## SrNiF<sub>6</sub> [R-3m]
SCAN results
unit cell volume (hexagonal axes, 24 atoms): 286.6 Å³
volume per atom: 11.94 Å³

## ScGe<sub>2</sub>TaO<sub>8</sub> [I-4m2]
SevenNet-0+D3(BJ) (machine-learned potential) results
unit cell volume: 273.0 Å³
number of formula units Z: 2

## CSi5 [R32]
GFN1-xTB (tight binding) results
unit cell volume (hexagonal axes, 36 atoms): 632.0 Å³
volume per atom: 17.56 Å³

## In2CrO3 [P21/c]
r2SCAN+U results
unit cell volume: 740.6 Å³
number of formula units Z: 8

## K<sub>2</sub>TiS<sub>3</sub> [C2/c]
r²SCAN results
unit cell volume (Z = 4): 637.7 Å³
volume per atom: 26.57 Å³

## NaZnN [Cmme]
r2SCANh results
unit cell volume: 179.3 Å³
number of formula units Z: 4

## BaLaTeS [C2/m]
PBEsol results
unit cell volume: 505.5 Å³
number of atoms in the cell: 16

## BiSbS<sub>3</sub> [C2]
PBEsol results
unit cell volume (Z = 4): 485.9 Å³
volume per atom: 24.29 Å³

## Ca<sub>9</sub>Y<sub>2</sub>O<sub>12</sub> [C2/m]
HSE06 results
unit cell volume (46 atoms): 655.0 Å³

## LuPt<sub>2</sub>Cu [Fm-3m]
PBE results
unit cell volume: 272.5 Å³
number of atoms in the cell: 16

## Ga<sub>2</sub>SeS [R3m]
PBEsol+D3(BJ) results
unit cell volume (hexagonal axes): 261.5 Å³
number of formula units Z: 3
volume per atom: 21.80 Å³

## Al<sub>2</sub>Si<sub>2</sub>O<sub>7</sub> [Pnma]
r²SCAN results
unit cell volume (Z = 4): 617.3 Å³

## Ag<sub>2</sub>CdSnS<sub>2</sub>Se<sub>2</sub> [Fmm2]
r²SCAN results
unit cell volume: 838.9 Å³
number of formula units Z: 4

## marcasite-type ruthenium diantimonide [Pnnm]
BEEF-vdW results
unit cell volume: 133.5 Å³
number of atoms in the cell: 6
volume per atom: 22.25 Å³

## Nd<sub>3</sub>As<sub>4</sub>Se<sub>3</sub> [Pm]
r2SCAN+rVV10 results
unit cell volume: 237.1 Å³
number of formula units Z: 1

## Mg<sub>3</sub>Ni<sub>4</sub>Si<sub>4</sub>N<sub>3</sub> [I4/mmm]
r²SCAN results
unit cell volume (Z = 2): 346.9 Å³

## Ta<sub>2</sub>IrAl<sub>3</sub> [P6<sub>3</sub>/mmc]
mBEEF results
unit cell volume: 179.2 Å³
number of atoms in the cell: 12
volume per atom: 14.94 Å³

## 12R-PbI2 [R-3m]
r2SCAN+rVV10 results
unit cell volume (hexagonal axes, 18 atoms): 763.7 Å³

## Ga3AlAs3Sb [P3m1]
SCAN results
unit cell volume: 194.7 Å³
number of formula units Z: 1
volume per atom: 24.33 Å³

## TaNbSSe3 [P3m1]
r2SCAN+D3(BJ) results
unit cell volume: 129.3 Å³
number of atoms in the cell: 6

## Ti4Ni3PtGe4 [P-43m]
r²SCAN results
unit cell volume (Z = 1): 186.1 Å³

## ordered PbZnS<sub>0.5</sub>Se<sub>1.5</sub> [Pm]
LDA results
remark: doubtful: it relaxed to a cell whose proportions differ from the given one's by over 8%
unit cell volume: 176.5 Å³
number of atoms in the cell: 8

## Er<sub>4</sub>RhNi<sub>6</sub>P<sub>6</sub> [Im-3m]
PBE results
unit cell volume (Z = 2): 492.7 Å³

## BeCu2SiTe4 [I-42m]
HSE06 results
unit cell volume (16 atoms): 403.4 Å³
volume per atom: 25.21 Å³